First-principles data

The (001) facet of Fe$_{4}$O(PO$_{4}$)$_{2}$ in P2$_{1}$/c (terminated by O over half a layer of Fe$_{2}$O$_{6}$ and FeP, from the bulk band edges) was studied in r2SCAN+U, where its surface ionization energy equals 5.93 eV.

Within r2SCAN+rVV10 shifted to the HSE06 gap, CsKPb$_{2}$Cl$_{6}$ in R3 is found to have an onset of direct absorption at 1 per μm of 3.61 eV, a calculated onset above band gap of 0.03 eV, an onset of direct absorption at 10 per μm of 4.09 eV, a direct absorption at 589 nm of 0.00 per μm and an efficiency of an ideal solar cell 0.5 μm thick by direct absorption of 0.8 %.